Calculated properties

tetragonal CaN2Ti (P4/nmm, No. 129)
functional: r²SCAN+rVV10
density: 3.61 g/cm³
energy above competing phases: -85 meV/atom
cohesive energy: 5.88 eV/atom

hexagonal Nb3O6Y (P6322, No. 182)
functional: r2SCAN
density: 6.03 g/cm³
energy above competing phases: -26 meV/atom
cohesive energy: 7.02 eV/atom

MgCd3S4 (P-43m)
functional: r²SCAN+rVV10
density: 4.17 g/cm³
energy above competing phases: 17 meV/atom
cohesive energy: 3.26 eV/atom

cubic Mg3NSi (Pm-3m, No. 221)
functional: PBEsol
density: 2.54 g/cm³
energy above competing phases: 166 meV/atom
states at Fermi level: 0.69 per eV per atom

Nb0.63Si0.29Ti0.08O2.315 glass
functional: r²SCAN+rVV10
remark: a learned potential made the glass
density: 3.606 g/cm³
Young's modulus: 60.438 GPa
mean coordination of the cations: 5.005
mean bond length: 1.859 Å
formation energy: -2.891 eV/atom

HfLaScOxNy glass (Hf:La:Sc = 51:29:20, O:N = 50:50)
functional: r²SCAN+rVV10
remark: a learned potential made the glass
density: 7.70 g/cm³

monoclinic Cl6Sr2V (C2/m, No. 12)
functional: r²SCAN+U+rVV10
density: 3.04 g/cm³
energy above competing phases: 88 meV/atom

rock salt yttrium bismuthide
functional: r²SCAN+rVV10
density: 7.94 g/cm³
energy above competing phases: -265 meV/atom
cohesive energy: 4.59 eV/atom
states at Fermi level: 0.11 per eV per atom

trigonal Cd2MgSe2Te (P3m1, No. 156)
functional: r2SCAN
density: 4.888 g/cm³
mean distance to the nearest neighbour: 2.644 Å
lattice constant a: 4.413 Å
lattice constant c: 10.77 Å
mean distance from the Mg site to its 4 nearest neighbours: 2.701 Å

Cd3BeTe4 (I-42m)
functional: r2SCAN
density: 5.61 g/cm³
energy above competing phases: 18 meV/atom
cohesive energy: 2.54 eV/atom

sulvanite copper niobium sulfide (P-43m, No. 215)
functional: r2SCAN
density: 4.14 g/cm³
energy above competing phases: -59 meV/atom
cohesive energy: 4.46 eV/atom

tetragonal F8K3Np (I4/mmm, No. 139)
functional: r2SCAN
density: 4.13 g/cm³

monoclinic AgAsCa2Ni2O12V2 (P21/c, No. 14)
functional: r²SCAN+U
density: 4.49 g/cm³
energy above competing phases: 24 meV/atom

trigonal Co3NiTe8 (P-3m1, No. 164)
functional: r2SCAN
density: 7.41 g/cm³
energy above competing phases: 5 meV/atom
cohesive energy: 3.26 eV/atom
states at Fermi level: 0.39 per eV per atom

ZnCd3Te4 (Amm2)
functional: r2SCAN
density: 5.656 g/cm³
mean distance to the nearest neighbour: 2.747 Å
lattice constant a: 4.550 Å
lattice constant b: 9.121 Å
lattice constant c: 12.92 Å
mean distance from the Zn site to its 4 nearest neighbours: 2.696 Å

monoclinic Ag2Hg7Nb2Pb5S4 (Pm, No. 6)
functional: r2SCAN
density: 10.04 g/cm³
energy above competing phases: 65 meV/atom
cohesive energy: 2.74 eV/atom
states at Fermi level: 0.38 per eV per atom

HfSi3 (Cmcm)
functional: r2SCAN
density: 6.76 g/cm³
energy above competing phases: 117 meV/atom
cohesive energy: 5.40 eV/atom
states at Fermi level: 0.23 per eV per atom

hexagonal AlPt5 (P-62m, No. 189)
functional: r2SCAN
density: 18.45 g/cm³
energy above competing phases: 101 meV/atom
cohesive energy: 5.73 eV/atom
states at Fermi level: 0.79 per eV per atom

ZnGa2HfO6 (P-6m2)
functional: r²SCAN+D3(BJ)
density: 6.948 g/cm³
mean distance to the nearest neighbour: 1.968 Å
lattice constant a: 3.311 Å
lattice constant c: 12.06 Å
mean distance from the Hf site to its 5 nearest neighbours: 1.953 Å

hexagonal Sc6Se8Y (P63mc, No. 186)
functional: r2SCAN
density: 4.94 g/cm³
energy above competing phases: 12 meV/atom
cohesive energy: 5.17 eV/atom
states at Fermi level: 0.35 per eV per atom

hexagonal GeMnO6Te (P6322, No. 182)
functional: r²SCAN+U+rVV10
density: 5.63 g/cm³
energy above competing phases: 38 meV/atom

tetragonal Cr6SiZn (P4/mmm, No. 123)
functional: r2SCAN
remark: doubtful
density: 6.431 g/cm³
mean distance to the nearest neighbour: 2.567 Å
lattice constant a: 4.201 Å
lattice constant c: 5.931 Å
mean distance from the Cr site to its first shell of neighbours: 2.704 Å

hexagonal CCs2F2O3PbSrTe (P-6m2, No. 187)
functional: r2SCAN
density: 5.14 g/cm³
cohesive energy: 4.59 eV/atom

hexagonal S6Ta3V (P6322, No. 182)
functional: r²SCAN+rVV10
density: 7.50 g/cm³
energy above competing phases: -47 meV/atom
cohesive energy: 6.22 eV/atom
states at Fermi level: 0.05 per eV per atom

Pd15PtCd4 (P4/mmm)
functional: r2SCAN
density: 11.85 g/cm³
energy above competing phases: 16 meV/atom
cohesive energy: 3.79 eV/atom
states at Fermi level: 1.10 per eV per atom

rhombohedral Al2B2GaP5 (R3m, No. 160)
functional: r2SCAN
density: 2.954 g/cm³
mean distance to the nearest neighbour: 2.141 Å
lattice constant a: 3.608 Å
lattice constant c: 44.91 Å
mean distance from the P site to its first shell of neighbours: 2.217 Å

Sn0.66Zn0.29Si0.05O1.71 glass
functional: r²SCAN+rVV10
remark: a learned potential made the glass
density: 6.14 g/cm³

CaMgInZn3 (I4/mmm)
functional: r2SCAN
density: 5.161 g/cm³
mean distance to the nearest neighbour: 2.912 Å
lattice constant a: 4.876 Å
lattice constant c: 20.32 Å
mean distance from Mg to its 14 nearest neighbours: 3.105 Å
mean distance from In to its 14 nearest neighbours: 3.109 Å

MoGa2Si (P4/mmm)
functional: r2SCAN
density: 7.36 g/cm³
energy above competing phases: 219 meV/atom
cohesive energy: 4.06 eV/atom
states at Fermi level: 0.30 per eV per atom

orthorhombic AgCaSr2 (Pnma, No. 62)
functional: r2SCAN
density: 3.33 g/cm³
energy above competing phases: 13 meV/atom
states at Fermi level: 0.96 per eV per atom

BaCaSeS (P1)
functional: r2SCAN
density: 4.059 g/cm³
mean distance to the nearest neighbour: 2.995 Å
lattice constant a: 7.551 Å
lattice constant b: 7.551 Å
lattice constant c: 7.600 Å
mean distance from S to its 6 nearest neighbours: 3.065 Å

ScO (P63/mmc)
functional: PBEsol
density: 4.68 g/cm³
energy above competing phases: -6 meV/atom
states at Fermi level: 0.21 per eV per atom